Calculated properties

formula, space group, system, method, longest center-to-vertex distance in the Rb coordination polyhedron [Å], lattice strain Δd/d0 of the (001) planes [%]
monoclinic Cd2Rb2S4Sr, C2/m, (001)-plane biaxial strain: +1%, r2SCAN, 4.309, -0.529